DFT results

O5 Sb1 Ta1 (space group I4mm) was studied in LDA, where its unit cell volume (Z = 2) equals 255.7 Å³.

Al2 Ga1 Hf8 In1 N4 (space group Imm2) was studied in GGA-PBEsol, where its unit-cell volume (32 atoms) equals 497.5 Å³.

Within r²SCAN, Sc3NiPd2 (space group P4/mmm) is found to have a volume of the conventional unit cell (Z = 1) of 102.7 Å³ and a volume per atom of 17.12 Å³.

Within r²SCAN, B2 K3 O6 Sc1 (space group P-3m1) is found to have a unit cell volume of 166.7 Å³ and a number of atoms in the cell of 12.

Within r2SCAN0, Al2S2Te (space group I41md) is found to have a volume of the unit cell (20 atoms) of 506.4 Å³ and a volume per atom of 25.32 Å³.

Bi1 Cl6 Cs2 Li1 (space group Fm-3m) was studied in LDA, where its unit cell volume (40 atoms) equals 1083 Å³.

Within SevenNet-0 (machine-learned potential), Ca2RuO4 (space group Cmce) is found to have a unit cell volume of 358.8 Å³, a number of atoms in the cell of 28 and a volume per atom of 12.81 Å³.

Within rev-vdW-DF2, Ba2 I2 Po1 (space group R-3m) is found to have a volume of the conventional unit cell (hexagonal axes, 15 atoms) of 728.7 Å³.

TiRh2 (space group Pnma) was studied in r²SCAN, where its unit cell volume equals 170.9 Å³ and its number of formula units Z equals 4.

Within MACE-MPA-0 (machine-learned potential), Ge1 Si1 W1 (space group Cm) is found to have a unit cell volume (18 atoms) of 259.0 Å³.

TiGeO4 (space group Cmmm) was studied in r2SCAN+U+rVV10, where its cell volume V (Z = 2) equals 118.1 Å³.

Within PET-MAD-S 1.6+D3(BJ) (machine-learned potential), Janus SnSSe (space group P3m1) is found to have a volume of the unit cell of 73.18 Å³, a number of atoms in the cell of 3 and a volume per atom of 24.39 Å³.

TiRh2Au (space group P4/mmm) was studied in r²SCAN, where its unit cell volume (Z = 1) equals 59.04 Å³.

Al1 Ni12 (space group R-3) was studied in r²SCAN, where its volume of the unit cell (hexagonal axes, 39 atoms) equals 415.7 Å³ and its volume per atom equals 10.66 Å³.

Within r²SCAN, Pd3In (space group Pm-3m) is found to have a unit cell volume (Z = 1) of 63.96 Å³.

Within GGA-PBEsol, ordered SnS0.5Te0.5 (space group P4/mmm) is found to have a unit cell volume of 110.8 Å³ and a number of atoms in the cell of 4.

Within r2SCAN+D3(BJ)-ATM, YNbO4 (space group F-43m) is found to have a cell volume V (Z = 4) of 768.6 Å³.

Cs2TlCeSe4 (space group P2/m) was studied in r2SCAN+rVV10, where its unit cell volume (8 atoms) equals 268.2 Å³.

Within rev-vdW-DF2, B1 C1 Th1 (space group Cmcm) is found to have a cell volume of 173.6 Å³ and a number of formula units Z of 4.

Li2 Pb1 Pt1 Sr1 (space group I4mm) was studied in GGA-PBEsol, where its volume of the unit cell (10 atoms) equals 224.6 Å³.

Li2TaNbO6 (space group R3) was studied in SevenNet-l3i5 (machine-learned potential), where its volume of the conventional unit cell (hexagonal axes) equals 349.5 Å³ and its number of formula units Z equals 3.

Ba2 Cd1 Ga6 Mg1 (space group C222) was studied in HSE, where its unit cell volume equals 478.0 Å³ and its number of atoms in the cell equals 20.

Within PET-MAD-S 1.6 (machine-learned potential), Ca1 Li5 Sn1 Zn5 (space group Cm) is found to have a unit cell volume (Z = 2) of 421.9 Å³.

Within r²SCAN, Ag1 B2 Cu1 Se4 (space group I-4) is found to have a cell volume (16 atoms) of 289.1 Å³.